First-principles data

Q: What does r²SCAN give for Zr4SiC2S (space group P-6m2)?
A: The principal component of the electric field gradient at the silicon site is -8.64 ×10²¹ V/m², the electric field gradient asymmetry η at the silicon nucleus is 0.00, the principal component of the electric field gradient at the carbon site is 0.29 ×10²¹ V/m², the electric field gradient asymmetry η at the carbon nucleus is 0.00, the principal component of the electric field gradient at the sulfur site is 2.77 ×10²¹ V/m² and the electric field gradient asymmetry η at the sulfur nucleus is 0.00.

Task: estimate the r2SCAN + SOC result for ZnInGaTe2Se2 (space group P1).
Answer: Seebeck coefficient S of the undoped material at 900 K -508 uV/K

Q: What does r²SCAN give for RaAc2PtO5 (space group P4/mbm)?
A: The Ra RMS displacement per axis at 298 K is 0.103 Å, the Pt RMS displacement per axis at 298 K is 0.064 Å, the Ac RMS displacement per axis at 298 K is 0.071 Å and the O RMS displacement per axis at 298 K is 0.098 Å.

Task: estimate the r2SCAN + SOC result for Sr2C3 (space group Fdd2) (remark: The undoped crystal's own electrons and holes change the coefficient by 10 μV/K or more up to 10¹⁸ per cm³ at 900 K, and the second set's often at heavier doping and lower temperature too. Those values hang on the gap, and on giving electrons and holes the same relaxation time. r2SCAN usually makes a gap too narrow. HSE06 gives these bands a gap of 1.70 eV).
Answer: intrinsic Seebeck coefficient along the a axis at 900 K -306 uV/K, Seebeck tensor component Sbb at 900 K without doping -465 uV/K and intrinsic Seebeck coefficient along the c axis at 900 K 118 uV/K